First-principles data

| Compound | Symmetry | System | Method | Result |
|---|---|---|---|---|
| ordered Mg₂In₂.₅Ga₀.₅ | No. 2 | - | r2SCAN | In 5s electron count per atom (filled states) 1.4; barycentre of the filled part of the In 5s band referenced to the Fermi energy -5.24 eV; In 5p electron count per atom (filled states) 2.4; barycentre of the filled part of the In 5p band referenced to the Fermi energy -3.30 eV; Ga 4s electron count per atom (filled states) 1.5; barycentre of the filled part of the Ga 4s band referenced to the Fermi energy -5.50 eV |
| Na2Nb3Cl9 | C2/m | - | r2SCAN | mean net atomic charge of Na from Bader analysis 0.91 e; mean net atomic charge of Nb from Bader analysis 1.39 e; mean net atomic charge of Cl from Bader analysis -0.67 e |
| HgAlCl4 | P-1 | - | r2SCAN+rVV10 | energy offset between the first and second valence bands 0.57 eV |
| RuNi2Cu | P-6m2 | +1% biaxial strain in the (11-20) plane, other dimensions held | PET-OMat-S (machine-learned potential) | strain energy Es 3.112 meV atom⁻¹; mean in-plane stress σ∥ (positive = tensile) 4.103 GPa |
| Rh₃ScC | No. 221 | conduction electrons | HSE06+SOC | maximum S²σ/τ at 300 K 8.2 ×10¹⁰ W/(m K² s); maximum S²σ/τ at 600 K 22 ×10¹⁰ W/(m K² s); maximum S²σ/τ at 900 K 38 ×10¹⁰ W/(m K² s) |
| ordered Cd₀.₈Hg₀.₂Se | No. 119 | - | r2SCAN | calculated min. direct gap 0.638 eV |
| PbInSb | No. 186 | - | rSCAN | calculated band gap 0.00 eV |
| (111) Pt₄PdMn₅ surface | No. 12 | - | r2SCAN | surface energy per unit area 2.01 J m⁻² |